First-principles data

CaAg₆Pb₂ (space group P4/mmm)
functional: WC
cell volume V: 197.0 Å³
number of atoms in the cell: 9

MgSnSb₂ (space group I4̄2d)
functional: r2SCAN meta-GGA
volume of the unit cell: 556.6 Å³
number of atoms in the cell: 16

TaO2I (space group Cmcm)
functional: rev-vdW-DF2
volume of the conventional unit cell (Z = 4): 307.8 Å³
volume per atom: 19.23 Å³

RhClIBr (space group C2)
functional: r2SCAN+D3(BJ)-ATM
cell volume V (16 atoms): 445.5 Å³

Ge9Sn (space group I-4)
functional: HSE06 hybrid DFT
unit cell volume: 479.9 Å³
number of formula units Z: 2

RuPtCuAl₃ (space group I4/mmm)
functional: PET-MAD-S 1.6 (machine-learned potential)
unit cell volume: 322.5 Å³
number of formula units Z: 4

LuYAl₂O₆ (space group Pmc2₁)
functional: r2SCAN meta-GGA
unit cell volume (20 atoms): 201.0 Å³

aluminum niobate (AlNbO₄) (space group P4̄m2)
functional: SevenNet-l3i5 (machine-learned potential)
conventional cell volume (Z = 1): 61.25 Å³
volume per atom: 10.21 Å³